compound; symmetry; case; theory; minimum of the magnetic-ion character at the VBM and at the CBM (DMFT, 0 if gapless or if the gap is set by a wide band) [%]
tetragonal barium lanthanum vanadium arsenide BaLaV4As4; P4/mmm; double counting: fixed, bands: pbesol, kelvin: 600; PBEsol+DMFT at 600 K with a fixed double counting; 0.00